1. Mo2IrSi3 (P4/mmm): r2SCAN unit cell volume (Z = 1) 81.10 Å³
2. Pb2TeSe (Cm): revTPSS unit cell volume 766.6 Å³, number of formula units Z 6
3. TiWAl4 (Amm2): SevenNet-l3i5 (machine-learned potential) unit cell volume 184.4 Å³, number of atoms in the cell 12
4. BiGeTe3 (P21/c): r²SCAN+D4 unit cell volume 669.2 Å³, number of formula units Z 4
5. LiYRhAs (F-43m): PBEsol unit cell volume (Z = 4) 255.9 Å³
6. Cs2Bi2Re2O11 (P3): r2SCAN unit cell volume 381.0 Å³, number of formula units Z 1, volume per atom 22.41 Å³
7. BeAs2 (I41/amd): r2SCAN unit cell volume (12 atoms) 226.0 Å³, volume per atom 18.83 Å³
8. IrInS (Pmn21): AM05 unit cell volume (6 atoms) 107.8 Å³, volume per atom 17.97 Å³
9. Y3InS6 (Cmc21): PET-MAD-S 1.6 (machine-learned potential) unit cell volume (40 atoms) 945.6 Å³, volume per atom 23.64 Å³
10. VCrO2 (R-3m): PBEsol (remark: not the ground state) unit cell volume (hexagonal axes) 121.2 Å³, number of formula units Z 3
11. KClF (I4/mmm): HSE06 unit cell volume (Z = 4) 274.2 Å³
12. SrLi2Ag (Cmcm): PET-OMat-S (machine-learned potential) unit cell volume (Z = 4) 421.9 Å³